First-principles data

Formula; Symmetry; Method; Result
CsPHS₃; No. 8; r2SCAN+rVV10 shifted to the HSE06 gap; "n (E ∥ b, λ = 589 nm) 2.10; refractive index at 589 nm in a direction 39° from the a axis 2.11; n (λ = 589 nm, E at 48° to c) 2.20"
TlAgCu₂Br₄; No. 23; r2SCAN+rVV10 shifted to the HSE06 gap; "refractive index na at 589 nm 2.23; n (E ∥ b, λ = 589 nm) 2.19; refractive index along the c axis at 589 nm 2.17"
Na₂UMoO₆; No. 14; r2SCAN+U shifted to the HSE06 gap; "refractive index at 589 nm in a direction 4° from the a axis 2.36; n (E ∥ b, λ = 589 nm) 2.40; refractive index approximately perpendicular to (001) at a wavelength of 589 nm 3.15"
C18H24CdN10O6; P-1; r2SCAN+rVV10 shifted to the HSE06 gap; "589 nm refractive index along an indicatrix axis inclined at 36° to b 1.63; n (λ = 589 nm, E at 22° to c) 1.71; refractive index at 589 nm in a direction 21° from the a axis 1.83"
K2ThGe2O6; C2/m; r2SCAN shifted to the HSE06 gap; "n (E ∥ b, λ = 589 nm) 1.82; refractive index at 589 nm in a direction 7° from the a axis 1.82; refractive index approximately perpendicular to (001) at a wavelength of 589 nm 1.83"
RbSc₂InS₄; No. 187; r2SCAN shifted to the HSE06 gap; "ordinary refractive index at 589 nm 2.86; refractive index along the c axis at 589 nm 2.84"
MnHfTiO₆; No. 102; r2SCAN+U shifted to the HSE06 gap; "ordinary refractive index at 589 nm 2.48; refractive index along the c axis at 589 nm 2.61"
K₃Mn₂I₂Cl₅; No. 139; r2SCAN+U+rVV10 shifted to the HSE06 gap; "ordinary refractive index at 589 nm 1.82; refractive index along the c axis at 589 nm 1.86"
Y2InNpO8; Cmmm; r2SCAN shifted to the HSE06 gap + spin-orbit coupling; "refractive index na at 589 nm 2.19; n (E ∥ b, λ = 589 nm) 2.09; refractive index along the c axis at 589 nm 2.26"
Rb₂BiPuTe₄; No. 10; r2SCAN+rVV10 shifted to the HSE06 gap; "refractive index approximately perpendicular to (001) at a wavelength of 589 nm 2.73; refractive index at 589 nm in a direction 3° from the a axis 3.11; n (E ∥ b, λ = 589 nm) 3.40"
CsSrInBr₆; No. 149; r2SCAN+rVV10 shifted to the HSE06 gap; "ordinary refractive index at 589 nm 1.76; refractive index along the c axis at 589 nm 1.74"
C₉H₄Cl₆O₄; No. 4; r2SCAN+rVV10 shifted to the HSE06 gap; "n (λ = 589 nm, E at 30° to c) 1.67; n (E ∥ b, λ = 589 nm) 1.74; refractive index at 589 nm in a direction 42° from the a axis 1.77"